Within r2SCAN, CaMg6Cu6 (Immm) is found to have a plasma frequency of 5.72 eV, a rms Fermi velocity of 7.16 ×10⁵ m/s, a resistivity times mean free path of 11.6 ×10⁻¹⁶ Ω m², a lowest plasma frequency of 5.59 eV, a highest plasma frequency of 5.87 eV and a resistivity times mean free path along best axis of 11.1 ×10⁻¹⁶ Ω m².
La2CuTiS5 (Cmc2_1) (at T = 300 K) was studied in r2SCAN, where its lattice thermal conductivity within one 100 nm grain (a) equals 2.9 W/(m K), its lattice thermal conductivity within one 100 nm grain (b) equals 1.3 W/(m K) and its lattice thermal conductivity within one 100 nm grain (c) equals 1.5 W/(m K).
Within r2SCAN+rVV10, Y3Sb2S (Immm) is found to have a field gradient Vzz (Sb) of -1.12 ×10²¹ V/m², a field gradient's asymmetry (Sb) of 0.72, a quadrupole coupling size (Sb) of 14.7 MHz, a highest NQR line (Sb) of 4.08 MHz, a field gradient Vzz (S) of -1.44 ×10²¹ V/m² and a field gradient's asymmetry (S) of 0.00.
Ba5Ga5Ge (P-6m2) was studied in N12, where its volume equals 29.1 Å³ per atom.
α-titanium nitride bromide was studied in r2SCAN+rVV10, where its energy of formation equals -1.64 eV per atom.
Within r2SCAN+U, TlCuVO4 (Pna21) is found to have a largest atomic moment of 0.70 μB, a magnetisation of 0.00 T and a lead of parallel spins over the best other order of -4 meV per magnetic atom.
The (010) surface of ScNiGa2 (Cmcm) (9.5 Å film) was studied in r2SCAN, where its surface energy equals 1.44 J/m².
Within r2SCAN+rVV10, Tl2MnSnTe4 (I-42m) (remark: may be too low, without LO-TO splitting) is found to have a highest phonon frequency of 204 cm-1.
C12H10Br6CuN2O2 (P2_1/c) was studied in r2SCAN+rVV10, where its other spins edge below the valence band top equals 0.31 eV and its other spins edge above the conduction band bottom equals 1.43 eV.
Within r2SCAN, Zr4CoAg (P4/mmm) is found to have a field gradient Vzz (Co) of -1.79 ×10²¹ V/m², a field gradient's asymmetry (Co) of 0.00, a quadrupole coupling size (Co) of 18.1 MHz, a highest NQR line (Co) of 3.89 MHz, a field gradient Vzz (Ag) of -4.70 ×10²¹ V/m² and a field gradient's asymmetry (Ag) of 0.00.
Within r2SCAN, Ba3CaAg4 (P4/mmm) is found to have a states at the Fermi level of 0.79 per eV per atom.
Within r2SCAN with HSE06 band edges, a tungsten dopant on an antimony site (W_Sb) in LaPdSbO6 (P312) is found to have a unpaired electrons (charge +1) of 0.00, a unpaired electrons (charge 0) of 1 and a unpaired electrons (charge -1) of 0.00.
Within r2SCAN+rVV10, hexagonal InN(11-20) on a cubic LiAlSi(110) substrate is found to have a work of separation of 1.78 J/m², a shortest distance across of 1.76 Å and an interface dipole of 0.737 eV.
Within HSE06, a (210)-oriented cobalt antimony sulfide surface (P2_13) (top layer Co, then Sb2S2, from the bulk band edges) is found to have a surface ionization energy of 5.45 eV.
Within AMSET without the carriers' screening of phonons (r2SCAN's bands fitted to HSE06's, with spin-orbit coupling), Ca3Cu2(AsO4)4 (P1) is found to have a mobility of electrons at 900 K by AMSET of 0.0 cm²/(V s), a peak power factor with electrons at 900 K by AMSET of 0.0 μW/(cm K²), a Seebeck coefficient with 10¹⁹ electrons per cm³ at 900 K by AMSET of -571 μV/K, a peak figure of merit with electrons at 900 K for an assumed lattice of 0.00, a mobility of electrons at 900 K by AMSET along the second-best axis of 0.0 cm²/(V s) and a rate at which polar phonons scatter electrons in the pure crystal at 900 K of 799.3 per ps.
Within HSE06+D3(BJ), HfSnSe2Te2 (P-3m1) (-2.4% uniaxial strain along [0001]) is found to have a volume of 25.9 Å³ per atom.